Calculated properties

According to r2SCAN+U, MgNiSiO4 (space group Pnma) has a Mg root mean square displacement (1D RMSD) at 298 K of 0.071 Å, a Ni root mean square displacement (1D RMSD) at 298 K of 0.065 Å, a Si root mean square displacement (1D RMSD) at 298 K of 0.059 Å and an O root mean square displacement (1D RMSD) at 298 K of 0.071 Å.

At the r2SCAN+rVV10 level, monoclinic Sr4PbI4 (space group C2/m) shows a Sr root mean square displacement (1D RMSD) at 298 K of 0.138 Å, a Pb root mean square displacement (1D RMSD) at 298 K of 0.124 Å and an I root mean square displacement (1D RMSD) at 298 K of 0.155 Å.

At the r²SCAN level, tetragonal YbRu2P2 (space group I4/mmm) shows an Yb root mean square displacement (1D RMSD) at 298 K of 0.077 Å, a Ru root mean square displacement (1D RMSD) at 298 K of 0.058 Å and a P root mean square displacement (1D RMSD) at 298 K of 0.065 Å.

At the r2SCAN+rVV10 level, CaYAsSe (space group R3m) shows a Ca root mean square displacement (1D RMSD) at 298 K of 0.089 Å, an Y root mean square displacement (1D RMSD) at 298 K of 0.079 Å, an As root mean square displacement (1D RMSD) at 298 K of 0.078 Å and a Se root mean square displacement (1D RMSD) at 298 K of 0.084 Å.

At the r2SCAN+rVV10 level, CsNaS (space group P4/nmm) shows a Cs root mean square displacement (1D RMSD) at 298 K of 0.149 Å, a Na root mean square displacement (1D RMSD) at 298 K of 0.135 Å and a S root mean square displacement (1D RMSD) at 298 K of 0.124 Å.

At the r²SCAN level, tetragonal CuHg2AlS4 (space group I-4) shows a Cu root mean square displacement (1D RMSD) at 298 K of 0.133 Å, a Hg root mean square displacement (1D RMSD) at 298 K of 0.156 Å, an Al root mean square displacement (1D RMSD) at 298 K of 0.098 Å and a S root mean square displacement (1D RMSD) at 298 K of 0.108 Å.

According to r²SCAN, rhombohedral Ba2La2ZnW2O12 (space group R-3) has a Ba root mean square displacement (1D RMSD) at 298 K of 0.090 Å, a La root mean square displacement (1D RMSD) at 298 K of 0.078 Å, a Zn root mean square displacement (1D RMSD) at 298 K of 0.078 Å, a W root mean square displacement (1D RMSD) at 298 K of 0.062 Å and an O root mean square displacement (1D RMSD) at 298 K of 0.095 Å.

According to r²SCAN, triclinic LiLa2VO6 (space group P-1) has a Li root mean square displacement (1D RMSD) at 298 K of 0.111 Å, a La root mean square displacement (1D RMSD) at 298 K of 0.073 Å, a V root mean square displacement (1D RMSD) at 298 K of 0.074 Å and an O root mean square displacement (1D RMSD) at 298 K of 0.093 Å.